Calculated properties

r2SCAN meta-GGA gives Si-site La in amorphous Si–N–O (40 at.% Si, 40 at.% N and 20 at.% O) (site-averaged) (remark: the same calculation in HSE06 failed its lab check in oxides; a learned potential made the glass) an ε(0/−1) − E$_{v}$ of 0.37 eV.
AK13 gives Sn-site Al in Mg$_{3}$CdSn$_{2}$O$_{8}$ (magnesium cadmium tin oxide) (space group C2/m) (substitution level 1/4) a total spin moment per cell of 1 μB and a largest single-site spin moment (m$_{max}$) of 0.216 μB.
r2SCAN meta-GGA predicts that CoRu intermetallic (space group P6$_{3}$/mmc) has a cell volume per atom of 12.4 Å³/atom.
HSE06 hybrid DFT gives LaPd2Al3 (space group P6/mmm) a formation energy of -0.99 eV per atom.
rev-vdW-DF2 predicts that In$_{5}$SbTe$_{9}$ (space group P31m) has a N(E) within ~0.4 eV of E$_{F}$ of 0.423 states/eV per atom.
r2SCAN meta-GGA predicts that Zn$_{2}$SnGeN$_{4}$ (space group I$\bar{4}$) has an occupation n_4s per Ge atom of 1.0, a DOS-weighted average of E − E$_{VBM}$ over occupied Ge 4s states of -10.74 eV, an occupation n_4p per Ge atom of 1.2, a DOS-weighted average of E − E$_{VBM}$ over occupied Ge 4p states of -4.35 eV, an occupation n_2p per N atom of 4.5 and a DOS-weighted average of E − E$_{VBM}$ over occupied N 2p states of -3.00 eV.
HSE06 hybrid DFT gives Ca3RhN3 (space group P63/m) a calculated E$_{g}$^dir of 0.59 eV, a calculated band gap with SOC of 0.58 eV and a calculated SOC-corrected minimum direct gap of 0.61 eV.
r2SCAN+rVV10 gives Sb$_{5}$O$_{7}$I (space group P$\bar{6}$2c) an average Bader charge of Sb of 1.94 e, an average Bader charge of O of -1.30 e and an average Bader charge of I of -0.65 e.
r2SCAN meta-GGA gives NbMoIrPt intermetallic (space group Pmmm) a formation energy of -0.53 eV per atom.
r2SCAN+U predicts that RbMn(CO$_{3}$)$_{2}$ (space group P$\bar{1}$) has a net magnetization of 0.00 Bohr magnetons per atom.
N12 gives SrCuO$_{2}$ (strontium copper oxide) (space group Cmmm) a N(E) within ~0.2 eV of E$_{F}$ of 0.291 states/eV per atom.
HSE06 hybrid DFT gives NaCl-type ErAs a σ/τ at zero doping and T = 300 K of 77 ×10¹⁸ per Ω m s, a σ/τ at zero doping and T = 600 K of 79 ×10¹⁸ per Ω m s and a σ/τ at zero doping and T = 900 K of 81 ×10¹⁸ per Ω m s.
r2SCAN meta-GGA gives FeNiPd$_{6}$ intermetallic (space group P4/mmm) a formation energy of -0.07 eV per atom.
r2SCAN meta-GGA gives TaNbW$_{4}$Mo$_{2}$ intermetallic (space group P$\bar{4}$m2) an absolute value of the nuclear quadrupole coupling constant of niobium of 2.26 MHz, a frequency of the uppermost Nb NQR line of 0.376 MHz, a principal EFG component V$_{zz}$ at the Mo site of 0.80 ×10²¹ V/m², an electric field gradient asymmetry η at the molybdenum nucleus of 0.89, an absolute value of the nuclear quadrupole coupling constant of molybdenum of 0.425 MHz and a frequency of the uppermost Mo NQR line of 0.114 MHz.
r2SCAN+rVV10 with HSE06 band edges gives cubic SrS(100) contacted by face-centered cubic Pb(111) (remark: this method failed a lab check: a barrier's change between two metals on one substrate) an n-type barrier height of 1.03 eV and a p-type barrier height of 2.38 eV.
r2SCAN + SOC predicts that C$_{5}$H$_{12}$N$_{2}$O$_{3}$ (space group P2/c) has a valence-band spin splitting of 0.00 meV, a valence-band spin-splitting coefficient α of 0.00 eV Å, a conduction-band spin splitting of 0.00 meV and a spin-splitting coefficient α$_{CB}$ of 0.00 eV Å.
r2SCAN meta-GGA gives Ni$_{4}$Zn$_{3}$In intermetallic (space group R$\bar{3}$m) an occupation n_5p per In atom of 3.0 and an E$_{F}$-referenced center of mass of the occupied In 5p partial DOS of -4.05 eV.
r2SCAN+rVV10 gives Cs2RbHg2Br7 (space group I4/mmm) a shortest Hg–Br bond length of 2.72 Å, a shortest Cs–Br bond length of 3.58 Å and a shortest Rb–Br bond length of 3.77 Å.
r2SCAN meta-GGA gives TaIrAl intermetallic (space group P$\bar{6}$2m) a bulk elastic modulus of 235 GPa.
r2SCAN meta-GGA gives SrPt$_{4}$B$_{4}$ (strontium platinum boride) (space group I4/m) an elastic stiffness C16 of 10.1 GPa.
r2SCAN+rVV10 with HSE06 band edges gives interstitial Sr in Sr3AlSb3 (space group Cmce) (in the growth that favours it most) (remark: further charges may be stable) a formation energy with the Fermi level at midgap of 2.75 eV.
r2SCAN meta-GGA gives TaCr$_{2}$B$_{6}$ (tantalum chromium boride) (space group P6/mmm) an elastic stiffness C11 of 630 GPa, an elastic stiffness C12 of 98.2 GPa, an elastic stiffness C13 of 93.9 GPa, an elastic stiffness C33 of 451 GPa and an elastic stiffness C44 of 178 GPa.
r2SCAN meta-GGA predicts that Cs$_{2}$MoC$_{2}$O$_{4}$S$_{5}$ (space group Pna2$_{1}$) has an avg. Bader vol. (Cs) of 38.1 Å3, an avg. Bader vol. (Mo) of 10.9 Å3, an avg. Bader vol. (C) of 6.4 Å3, an avg. Bader vol. (O) of 17.2 Å3 and an avg. Bader vol. (S) of 29.9 Å3.
r2SCAN meta-GGA gives Sr$_{4}$Zn$_{3}$Si (strontium zinc silicide) (space group Pmm2) a cell volume per atom of 30.6 Å³/atom.